Simulation summary

| Compound | Symmetry | Method | Remark | Result |
|---|---|---|---|---|
| YZr2N3 | Immm | r2SCAN | - | unit cell volume (12 atoms) 153.2 Å³ |
| WNbO₄ | Cmmm, orthorhombic | PET-OMAD-S (machine-learned potential) | - | unit cell volume (Z = 2) 135.8 Å³ |
| TlPdMg₄ | I422, tetragonal | PET-OMat-S (machine-learned potential) | - | unit cell volume 258.6 Å³; number of atoms in the cell 12 |
| CuAu-ordered InGaP2 | P-4m2 | PBEsol | - | unit cell volume 90.53 Å³; number of formula units Z 1 |
| α-quartz silica | - | PBEsol | - | unit cell volume (9 atoms) 115.5 Å³ |
| VRu2 | Immm | PBEsol | - | unit cell volume 79.78 Å³; number of formula units Z 2 |
| Pb2Zn2S3Se | R3m | PBEsol | - | unit cell volume (hexagonal axes) 508.2 Å³; number of atoms in the cell 24 |
| Ge₂SiC | Cm, monoclinic | GFN1-xTB (tight binding) | - | unit cell volume 276.5 Å³; number of formula units Z 4; volume per atom 17.28 Å³ |
| SnNbS₂Se₂ | P1̄, triclinic | HSE06+D3(BJ) | - | unit cell volume (6 atoms) 131.5 Å³ |
| TaSe2 | P63/mmc | LDA | - | unit cell volume 126.2 Å³; number of atoms in the cell 6; volume per atom 21.04 Å³ |
| gallium oxychloride (GaOCl) | Pnnm, orthorhombic | rev-vdW-DF2 | - | unit cell volume 225.5 Å³; number of formula units Z 4; volume per atom 18.79 Å³ |
| Sr2Nb2O7 | Cmc21 | r2SCAN+D4 | - | unit cell volume (44 atoms) 605.9 Å³ |
| potassium iron(II) fluoride (KFeF₃) | P4/mmm, tetragonal | r2SCAN | - | unit cell volume (5 atoms) 68.40 Å³ |
| hexagonal diamond Si | P63/mmc | WC | - | unit cell volume 81.48 Å³; number of atoms in the cell 4; volume per atom 20.37 Å³ |
| NbScSi₄ | I4/mmm, tetragonal | PBEsol | - | unit cell volume (Z = 2) 205.2 Å³; volume per atom 17.10 Å³ |
| SnGeS₂ | Cm, monoclinic | r2SCAN | doubtful: it relaxed to a cell whose proportions differ from the given one's by over 8% | unit cell volume 186.8 Å³; number of formula units Z 2 |